Computed values

[DFT (r2SCAN)] LiEr2NS2 (space group P-3m1): unit cell volume (6 atoms) = 104.2 Å³
[DFT (PBEsol)] Co8B3C (space group C2/m): unit cell volume = 216.5 Å³, number of formula units Z = 2
[DFT (LDA)] HoPO4 (space group I41/amd): unit cell volume = 272.4 Å³, number of atoms in the cell = 24
[r²SCAN+U] PbMnO4 (space group I41md): unit cell volume = 278.2 Å³, number of atoms in the cell = 24, volume per atom = 11.59 Å³
[DFT (r2SCAN)] TbNi2P (space group Pnma): unit cell volume = 231.5 Å³, number of atoms in the cell = 16
[DFT (PBE)] IrSi (space group P213): unit cell volume (Z = 4) = 108.5 Å³
[r²SCAN+D4] AgTe (space group P-3m1): unit cell volume = 110.5 Å³, number of formula units Z = 2
[DFT (r2SCAN)] TiNbC (space group R-3m): unit cell volume (hexagonal axes, 18 atoms) = 246.8 Å³, volume per atom = 13.71 Å³
[DFT (r2SCAN)] GaZr2NS2 (space group P-3m1): unit cell volume (Z = 1) = 103.2 Å³
[DFT (r2SCAN)] Ta5BN2 (space group R-3m): unit cell volume (hexagonal axes, Z = 6) = 620.2 Å³
[DFT (r2SCAN)] URh2Zn2 (space group I4/mmm): unit cell volume (Z = 2) = 159.1 Å³, volume per atom = 15.91 Å³
[rev-vdW-DF2] skippenite (Bi2Se2Te) (space group R-3m): unit cell volume (hexagonal axes, 15 atoms) = 461.8 Å³